formula	space group	functional	result
ordered Mg0.25Cd0.75Te	#215	r²SCAN+rVV10	unit cell volume 274.6 Å³; number of atoms in the cell 8; volume per atom 34.33 Å³
In2AlP2As	#156	GGA-PBE	unit-cell volume (6 atoms) 152.5 Å³
CuZnSTe	R3m	PET-OMat-S (machine-learned potential)	volume of the conventional unit cell (hexagonal axes) 270.6 Å³; number of atoms in the cell 12; volume per atom 22.55 Å³
W2Ni	#225	r²SCAN	conventional cell volume 189.1 Å³; number of atoms in the cell 12
BaMgPd2Al2	#164	DFT-LDA	unit-cell volume 126.8 Å³; number of formula units Z 1
MgAg2TiSe4	#82	DFT-LDA	cell volume V 395.6 Å³; number of atoms in the cell 16
TcO(SeO3)	#12	r²SCAN+rVV10	unit cell volume 296.6 Å³; number of formula units Z 4
NbWS4	#6	PBE+D3(BJ)	unit-cell volume 106.6 Å³; number of formula units Z 1